According to r²SCAN+rVV10 with HSE06 band edges, a cubic FeNi3(111)/orthorhombic Si2N2O(010) stack (remark: this method failed a lab check: a barrier's change between two metals on one substrate) has an n-type barrier height of 4.02 eV and a p-type barrier height of 2.63 eV.
At the HSE12s level, the (001) surface of Ru5PdGa6 (Immm) (12.7 Å film) shows a computed band gap Eg of 0.00 eV.
At the r²SCAN+rVV10 level, GeSbP (Pm) shows an effective mass of holes at 10° to the c-axis of 0.19 m_0, a hole effective mass along the b axis of 0.84 m_0 and a hole eff. mass (10° from bc-plane normal) of 1.1 m_0.
At the r²SCAN+rVV10 level, UCe2Tl3Se6 (C2/m) shows a computed min. direct gap of 0.75 eV and a computed band gap including spin-orbit coupling of 0.55 eV.
At the DFT-r2SCAN level, Ir2MoGa (P4/mmm) shows a position of the reflectivity dip of 390 nm and a reflectivity at the bottom of the spectral dip of 52 %.
At the r²SCAN + spin-orbit coupling level, electrons in the conduction band of tri-α-PbO2-type zinc tantalate shows an absolute Seebeck coefficient S(T = 900 K) at doping level N = 1e+18 cm⁻³ of -745 μV K⁻¹, an absolute Seebeck coefficient S(T = 900 K) at doping level N = 1e+19 cm⁻³ of -546 μV K⁻¹, an absolute Seebeck coefficient S(T = 900 K) at doping level N = 1e+20 cm⁻³ of -349 μV K⁻¹ and an absolute Seebeck coefficient S(T = 900 K) at doping level N = 1e+21 cm⁻³ of -162 μV K⁻¹.
According to DFT-r2SCAN, VNdGe3 (P6_3/mmc) (remark: metallic, and in good metals electrons carry most of the heat) has a K/G of 1.45, a vl of 5.03 km/s, a S-wave velocity VS of 3.02 km/s, a mean sound speed of 3.34 km/s, a characteristic Debye temperature Θ of 371 K and a minimum phonon thermal conductivity of 0.86 W m-1 K-1.
According to AM05, Ag2Cs4PAs (Amm2) has a computed band gap Eg of 1.02 eV.
At the DFT-r2SCAN level, Ca2MnN2 (C2/m) shows a mean combined spin moment of each Mn atom and the polarization it induces of 2.3 μ_B.
At the DFT-r2SCAN level, Pd20Er3P6 (Fm-3m) shows a σ_abs/V for a small spherical nanoparticle in water at λ = 400–700 nm of 19 μm²/μm³ and a σ_abs/V for a small spherical nanoparticle in water at λ = 700–1350 nm of 5.8 μm²/μm³.
According to r²SCAN+rVV10 with HSE06 band edges, a V_Ge center in germanium disulphide (P4_2/nmc) has a N_unpaired (q = +1) of 1, a N_unpaired (q = 0) of 0.00, a N_unpaired (q = -1) of 1 and a N_unpaired (q = -2) of 0.00.
According to DFT-r2SCAN, LiNbO3-type zinc metatitanate has a relative energy vs. the R-3 polymorph of 26.11 meV/atom.